DFT (r2SCAN) predicts that UB2C (R-3m, no. 166) has a magnetization of 0.18 T and a spin polarization ratio at the Fermi level of 6 %.
DFT (r2SCAN) predicts that Ca2Y3Si3O13 (P63/m) has a magnetization of 0.045 T.
DFT (r2SCAN) predicts that Cs4NaPu3O12 (Im-3m, no. 229) has a magnetization of 0.10 T.
DFT (r2SCAN) predicts that Y6MnSn2 (P-62m, no. 189) has a magnetization of 0.001 T and a spin polarization ratio at the Fermi level of -67 %.
DFT (r2SCAN) predicts that Cu3GeO4 (Cm, no. 8) has a magnetization of 0.13 T and a spin polarization ratio at the Fermi level of -100 %.
DFT (r2SCAN) gives V5Mn6Ga (Immm) a magnetization of 0.32 T and a spin polarization ratio at the Fermi level of 37 %.
DFT (r2SCAN) predicts that Ni6Pt (C2/m) has a magnetization of 0.72 T and a spin polarization ratio at the Fermi level of -75 %.
DFT (r2SCAN) predicts that Co5Rh (Amm2) has a magnetization of 1.70 T and a spin polarization ratio at the Fermi level of -63 %.
DFT (r2SCAN) predicts that LiPu4O12 (C2/m) has a magnetization of 0.40 T and a spin polarization ratio at the Fermi level of 100 %.
DFT (r2SCAN) gives CaGdNi2Al4 (Amm2, no. 38) a magnetization of 0.61 T and a spin polarization ratio at the Fermi level of -5 %.
r²SCAN+U predicts that BaBe2MnCl8 (R-3, no. 148) has a magnetization of 0.22 T.
r²SCAN+U predicts that Zn3Co2Fe12O24 (Imm2, no. 44) has a magnetization of 0.83 T.
r²SCAN+rVV10 gives Y4CSb2 (I4/mmm, no. 139) a magnetization of 0.068 T and a spin polarization ratio at the Fermi level of 31 %.
When MnRhSb (F-43m) is measured, the saturation moment per atom is 1.21 μB (C1_b half-Heusler). DFT (r2SCAN) gives C1b MnRhSb a magnetization of 0.76 T and a spin polarization ratio at the Fermi level of 5 %.
r²SCAN+U gives Tl2InNpBr8 (P2/m, no. 10) a magnetization of 0.10 T.
r²SCAN+U+rVV10 predicts that MoBr3Cl (C2/m) has a magnetization of 0.17 T and a spin polarization ratio at the Fermi level of 100 %.